First-principles data

r2SCAN meta-GGA run on Y2PdGe3 (Fmmm) finished: ΔE_hull = 2 meV per atom, cohesive energy (E_coh) = 4.88 eV/atom, density of states at the Fermi energy = 0.44 per eV per atom, Sommerfeld constant without mass enhancement = 6.18 mJ/(mol K²), theoretical density = 6.73 g/cm3
r²SCAN, quasi-harmonic to first order, at constant pressure, with the electrons' part, if any run on CaRh2O4 (Pnma) finished: heat capacity at constant pressure at 300 K (r2SCAN) = 133.0 J/(mol K)
r2SCAN meta-GGA run on CuAuSi2 (P2/m) finished: ΔE_hull = 48 meV per atom, cohesive energy (E_coh) = 4.15 eV/atom, density of states at the Fermi energy = 0.13 per eV per atom, Sommerfeld constant without mass enhancement = 1.24 mJ/(mol K²), theoretical density = 7.64 g/cm3, E_form (SOC) = 0.003 eV/atom
r2SCAN meta-GGA run on La2TaNbN5 (Cmc21) finished: ΔE_hull = 78 meV per atom, cohesive energy (E_coh) = 6.59 eV/atom, density of states at the Fermi energy = 0.31 per eV per atom, Sommerfeld constant without mass enhancement = 6.48 mJ/(mol K²), theoretical density = 8.18 g/cm3, E_form (SOC) = -1.458 eV/atom
r2SCAN meta-GGA run on Rb2KYF6 (P21/c) finished: Cv(50 K) = 88 J/(mol K), Cv(100 K) = 155 J/(mol K), Cv(200 K) = 210 J/(mol K), Cv(298 K) = 229 J/(mol K), Cv(600 K) = 244 J/(mol K), Cv(1000 K) = 247 J/(mol K)
r2SCAN meta-GGA run on Ni12CuB5 (Immm) finished: ΔE_hull = 50 meV per atom, cohesive energy (E_coh) = 5.24 eV/atom, density of states at the Fermi energy = 0.48 per eV per atom, Sommerfeld constant without mass enhancement = 20.2 mJ/(mol K²), theoretical density = 8.38 g/cm3
r2SCAN meta-GGA run on Zr12TiIn3 (P4/mmm) finished: ΔE_hull = 24 meV per atom, cohesive energy (E_coh) = 5.21 eV/atom, density of states at the Fermi energy = 0.92 per eV per atom, Sommerfeld constant without mass enhancement = 34.7 mJ/(mol K²), theoretical density = 6.94 g/cm3
PBEsol+DMFT run on Fe2RuIn3 (P4/mmm) finished: Sommerfeld parameter γ = 90.96 mJ/(mol K²)
a learned potential, harmonic, on a structure that the potential relaxed and DFT didn't run on Al5Ge3 (Cmcm) finished: upper edge divided by lower edge of the lowest-frequency gap in the phonon spectrum computed with a machine-learning force field (1 without a gap) = 1, zero-point vibrational energy (ZPVE) from a machine-learning interatomic potential = 36.1 meV per atom, S_vib (298 K, MLIP) = 241.6 J/(mol K)
r2SCAN meta-GGA run on TiFeCoIn (F-43m) finished: ΔE_hull = 152 meV per atom, cohesive energy (E_coh) = 4.24 eV/atom, density of states at the Fermi energy = 0.52 per eV per atom, Sommerfeld constant without mass enhancement = 4.92 mJ/(mol K²), theoretical density = 8.02 g/cm3
r2SCAN meta-GGA run on Ti3IrS6 (R-3) finished: ΔE_hull = 20 meV per atom, cohesive energy (E_coh) = 5.23 eV/atom, density of states at the Fermi energy = 0.48 per eV per atom, Sommerfeld constant without mass enhancement = 11.2 mJ/(mol K²), theoretical density = 5.12 g/cm3, E_form (SOC) = -1.336 eV/atom
r2SCAN meta-GGA run on YbRh6P4 (P-6) finished: ΔE_hull = 35 meV per atom, cohesive energy (E_coh) = 5.34 eV/atom, density of states at the Fermi energy = 0.79 per eV per atom, Sommerfeld constant without mass enhancement = 20.6 mJ/(mol K²), theoretical density = 9.73 g/cm3, E_form (SOC) = -0.954 eV/atom
r²SCAN+U run on huanghoite (BaCe(CO3)2F) finished: phonon entropy Sph(50 K) = 28 J/(mol K), phonon entropy Sph(100 K) = 80 J/(mol K), phonon entropy Sph(200 K) = 173 J/(mol K), phonon entropy Sph(298 K) = 242 J/(mol K), phonon entropy Sph(600 K) = 388 J/(mol K), phonon entropy Sph(1000 K) = 514 J/(mol K)
r²SCAN, harmonic, at constant volume run on Ba6PtTi5O18 (P3m1) finished: constant-volume heat capacity at 298 K (r2SCAN, harmonic approximation) = 600 J/(mol K)
PBEsol+DMFT run on Hf2NiIr (Fm-3m) finished: Sommerfeld parameter γ = 8.324 mJ/(mol K²)
r2SCAN meta-GGA run on Sr3Pt2In3 (C2/m) finished: ΔE_hull = 67 meV per atom, cohesive energy (E_coh) = 3.73 eV/atom, density of states at the Fermi energy = 0.43 per eV per atom, Sommerfeld constant without mass enhancement = 8.00 mJ/(mol K²), theoretical density = 7.24 g/cm3, E_form (SOC) = -0.722 eV/atom
r2SCAN meta-GGA run on Ti5Sn (Cmmm) finished: ΔE_hull = 19 meV per atom, cohesive energy (E_coh) = 4.66 eV/atom, density of states at the Fermi energy = 0.60 per eV per atom, Sommerfeld constant without mass enhancement = 8.46 mJ/(mol K²), theoretical density = 5.52 g/cm3, E_form (SOC) = -0.210 eV/atom
PBEsol+DMFT run on CrMoP2 (P-3m1), 1 + 1 superlattice finished: Sommerfeld parameter γ = 7.344 mJ/(mol K²)
r2SCAN meta-GGA run on AgZn2Al (Pmm2) finished: ΔE_hull = 43 meV per atom, cohesive energy (E_coh) = 2.34 eV/atom, density of states at the Fermi energy = 0.25 per eV per atom, Sommerfeld constant without mass enhancement = 2.36 mJ/(mol K²), theoretical density = 7.19 g/cm3
r2SCAN meta-GGA run on SrMg3Si2 (C2/m) finished: phonon entropy Sph(50 K) = 13.2 J/(mol K), phonon entropy Sph(100 K) = 51.6 J/(mol K), phonon entropy Sph(200 K) = 124.8 J/(mol K), phonon entropy Sph(298 K) = 177.6 J/(mol K), phonon entropy Sph(600 K) = 277.2 J/(mol K), phonon entropy Sph(1000 K) = 352.8 J/(mol K)
r2SCAN meta-GGA run on ScHfPd4Si2 (Amm2) finished: ΔE_hull = 44 meV per atom, cohesive energy (E_coh) = 5.40 eV/atom, density of states at the Fermi energy = 0.39 per eV per atom, Sommerfeld constant without mass enhancement = 7.36 mJ/(mol K²), theoretical density = 9.25 g/cm3, E_form (SOC) = -0.886 eV/atom
r2SCAN meta-GGA run on Nb3WFe8 (P3m1) finished: ΔE_hull = 44 meV per atom, cohesive energy (E_coh) = 5.37 eV/atom, density of states at the Fermi energy = 0.80 per eV per atom, Sommerfeld constant without mass enhancement = 22.6 mJ/(mol K²), theoretical density = 9.30 g/cm3, E_form (SOC) = 0.017 eV/atom
r²SCAN+rVV10 run on amorphous Hf80Al20 oxynitride with 50% N (remark: a learned potential made the glass) finished: lattice vibrational entropy at 300 K = 2.35 k_B per atom, phonon zero-point energy = 71.8 meV per atom
r2SCAN meta-GGA run on CaRu2As2 (I4/mmm) finished: phonon entropy Sph(50 K) = 13.0 J/(mol K), phonon entropy Sph(100 K) = 47.5 J/(mol K), phonon entropy Sph(200 K) = 111.5 J/(mol K), phonon entropy Sph(298 K) = 156.0 J/(mol K), phonon entropy Sph(600 K) = 240.0 J/(mol K), phonon entropy Sph(1000 K) = 303.0 J/(mol K)